{"formula": "Rh3Sn", "sg": "#139", "xc": "DFT (PBEsol)", "lowest optical phonon frequency at Γ (imaginary shown as negative) [cm-1]": 130.5}
{"formula": "HfS6Zr2", "sg": "#148", "xc": "rVV10", "lowest optical phonon frequency at Γ (imaginary shown as negative) [cm-1]": 55.69}
{"formula": "Hf2Ta3Pt", "sg": "R-3m", "xc": "r2SCAN meta-GGA", "lowest optical phonon frequency at Γ (imaginary shown as negative) [cm-1]": 82.93}
{"formula": "PbInFeF6", "sg": "P3m1", "xc": "SevenNet-0 (machine-learned potential)", "lowest optical phonon frequency at Γ (imaginary shown as negative) [cm-1]": -73.94}
{"formula": "GaInO3 II", "case": "biaxially strained by -0.8% in the (11-20) plane", "xc": "DFT (PBEsol)", "lowest optical phonon frequency at Γ (imaginary shown as negative) [cm-1]": 83.50, "direction-averaged lattice contribution to the thermal conductivity at 300 K [W m⁻¹ K⁻¹]": 22.29, "lattice thermal conductivity perpendicular to the c axis at 300 K [W m⁻¹ K⁻¹]": 22.80, "lattice thermal conductivity κL along c at 300 K [W m⁻¹ K⁻¹]": 21.29, "directionally averaged lattice thermal conductivity at 300 K without isotope scattering [W m⁻¹ K⁻¹]": 22.39}
{"formula": "Al2MgS4", "sg": "#166", "xc": "HSE06+D3(BJ)", "lowest optical phonon frequency at Γ (imaginary shown as negative) [cm-1]": 60.33}
{"formula": "EuGaRh", "sg": "#129", "xc": "MACE-MPA-0 (machine-learned potential)", "lowest optical phonon frequency at Γ (imaginary shown as negative) [cm-1]": 78.75}
{"formula": "BaAl2SiSe6", "sg": "P1", "xc": "HSE06 hybrid DFT", "lowest optical phonon frequency at Γ (imaginary shown as negative) [cm-1]": 44.06}
{"formula": "stannite CdCu2S4Sn", "sg": "#121", "xc": "HSE06 hybrid DFT", "lowest optical phonon frequency at Γ (imaginary shown as negative) [cm-1]": 62.72}
{"formula": "BaCaOS", "sg": "#186", "xc": "HSE06 hybrid DFT", "lowest optical phonon frequency at Γ (imaginary shown as negative) [cm-1]": 48.57}
{"formula": "Ti3Ru2In3", "sg": "P-62m", "xc": "PET-MAD-S 1.6 (machine-learned potential)", "lowest optical phonon frequency at Γ (imaginary shown as negative) [cm-1]": 68.05}
{"formula": "Al2AsIn2P3", "sg": "#156", "xc": "HSE06 hybrid DFT", "lowest optical phonon frequency at Γ (imaginary shown as negative) [cm-1]": 45.74}